First-principles data

| Formula | Symmetry | Theory | Result |
|---|---|---|---|
| Mn5Co | P-62m | DFT-r2SCAN | cell volume V (6 atoms) 61.75 Å³; volume per atom 10.29 Å³ |
| BaNi2Cr2O8 | P1 | PBE+U | unit cell volume 168.5 Å³; number of formula units Z 1; volume per atom 12.96 Å³ |
| Li3NbSe4 | Pna21 | HSEsol | volume of the unit cell 771.5 Å³; number of atoms in the cell 32 |
| LiCuInAlS4 | I-4 | DFT-PBEsol | unit cell volume (Z = 2) 319.5 Å³ |
| Al2S3 | Pna21 | DFT-PBEsol | cell volume V (Z = 8) 721.6 Å³; volume per atom 18.04 Å³ |
| B2NSb | P-6m2 | rVV10 | unit cell volume 65.46 Å³; number of formula units Z 1 |
| TaTi3Si4 | Pm | HSEsol | cell volume V (8 atoms) 115.1 Å³; volume per atom 14.38 Å³ |
| BaSrPt | I4mm | PET-MAD-S 1.6 (machine-learned potential) | cell volume V 217.7 Å³; number of formula units Z 2 |
| AlVO4 | Cmmm | DFT-PBE | unit cell volume (12 atoms) 114.5 Å³ |
| Sb4Te2Se | R-3m | DFT-PBE | unit cell volume (hexagonal axes) 670.3 Å³; number of formula units Z 3; volume per atom 31.92 Å³ |
| LiPr4Ga12 | Im-3m | DFT-r2SCAN | conventional cell volume 702.1 Å³; number of formula units Z 2; volume per atom 20.65 Å³ |
| BaSrPd4Sn4 | P-1 | DFT-PBEsol | unit cell volume (10 atoms) 238.8 Å³ |